Computed values

According to PBEsol, NaAg4Cl5 (I4/mmm) (+1.5% uniaxial strain along [001], other dimensions held) has a calculated minimum vertical band gap of 2.345 eV.

At the DD-PBE0 level, monoclinic Ca$_{4}$ClF$_{7}$ (Pm, No. 6) shows a calculated minimum vertical band gap of 9.958 eV.

According to revM06, hexagonal SrNiO$_{3}$ (P6$_{3}$/mmc, No. 194) (6 GPa) has a calculated minimum vertical band gap of 5.093 eV and a median energy of optical transitions of 7.832 eV.

According to WC, orthorhombic Al$_{4}$NP$_{2}$As (Pmm2, No. 25) has a calculated minimum vertical band gap of 0.776 eV.

According to HSE06+D3, YOCl (R-3m) has a calculated minimum vertical band gap of 6.305 eV.

According to HSE06, moissanite-6H (SiC) (+0.8% isotropic strain within the (0001) plane) has a calculated minimum vertical band gap of 4.151 eV. As measured, unstrained SiC (cubic, F-43m) has a smallest direct gap of 6.0 eV (300 K).

According to TASK, RbTlAg2Te2 (P-3m1) has a calculated minimum vertical band gap of 1.263 eV.

According to evGW0@r2SCAN, tetragonal AgInTe$_{2}$ (I$\bar{4}$2d, No. 122) ((100)-plane biaxial strain: -2.4%, cell clamped out of plane) has a calculated minimum vertical band gap of 1.026 eV. Experimentally, unstrained AgInTe2 (I-42d) has a smallest direct gap of 1.12 eV (300 K, absorption).

At the GW (G0W0@PBEsol) level, trigonal InAlSb$_{2}$ (P3m1, No. 156) (-0.75% isotropic strain within the (0001) plane) shows a calculated minimum vertical band gap of 0.944 eV.

According to r2SCAN, tetragonal TlAlS$_{2}$ (I$\bar{4}$m2, No. 119) (cell parameters taken from KAlS$_{2}$) has a calculated minimum vertical band gap of 2.715 eV.

According to HISS, orthorhombic Ag$_{2}$CdSnSe$_{2}$Te$_{2}$ (Fmm2, No. 42) has a calculated minimum vertical band gap of 0.661 eV.

According to PBEsol0, orthorhombic In$_{5}$AlP$_{4}$Sb$_{2}$ (Pmm2, No. 25) has a calculated minimum vertical band gap of 1.317 eV.

According to r2SCAN, monoclinic KNaAg$_{2}$C$_{4}$N$_{4}$ (P2/m, No. 10) (6 GPa) has a calculated minimum vertical band gap of 2.708 eV.

At the PBEsol level, rhombohedral Cs$_{2}$SrSe$_{2}$O$_{8}$ (R$\bar{3}$m, No. 166) shows a calculated minimum vertical band gap of 3.910 eV.

According to HSE06, tetragonal AgAlSe$_{2}$ (P$\bar{4}$m2, No. 115) has a calculated minimum vertical band gap of 1.829 eV. As measured, AgAlSe2 (chalcopyrite, I-42d) has a band gap of 2.55 eV.

At the QSGW level, ferroelectric LiNbO$_{3}$ (uniaxial strain ε = +1.2% along [0001]) shows a calculated minimum vertical band gap of 6.308 eV. In experiments on unstrained LiNbO3 (R3c), the smallest direct gap is 4.3 eV (single crystal, 298 K, direct transition).

At the PBEsol+D3(BJ) level, orthorhombic MgSiO$_{3}$ (Ibam, No. 72) (sheared by +3.38% between the [001] and [010] axes) shows a calculated minimum vertical band gap of 4.690 eV. Measurements on unstrained MgSiO3 (enstatite, Pbca) find a band gap of 8.8 eV (300 K, normal-incidence specular reflectance).

At the HSE06 level, rock-salt BaS (Fm-3m) (+2.4% biaxial strain in the (111) plane) shows a calculated minimum vertical band gap of 3.272 eV. Measurements on unstrained BaS (NaCl structure, Fm-3m) find a smallest direct gap of 3.94 eV (2 K, at X).

According to WC, cubic LiHfPtAl (F$\bar{4}$3m, No. 216) (cell parameters taken from LiHfPtIn) has a calculated minimum vertical band gap of 1.739 eV.

At the r2SCANh level, orthorhombic K$_{5}$H$_{4}$Br (Immm, No. 71) (cell parameters taken from K$_{5}$H$_{4}$Cl) shows a calculated minimum vertical band gap of 4.732 eV.

At the HSE06 level, monoclinic SrAg$_{2}$Se$_{2}$ (C2/c, No. 15) shows a calculated minimum vertical band gap of 1.571 eV and a harmonic mean of the directional hole effective masses of 0.554 m_e.

According to MGGAC, MgCdTeS (Pm) (+1.8% shear strain between [001] and [010]) has a calculated minimum vertical band gap of 2.097 eV.

At the B3LYP level, MgHg2Be2Se5 (I-4m2) shows a calculated minimum vertical band gap of 2.057 eV.

At the LDA level, orthorhombic C$_{2}$N$_{2}$S$_{2}$Se (Pnma, No. 62) (1.5 GPa) shows a calculated minimum vertical band gap of 2.026 eV.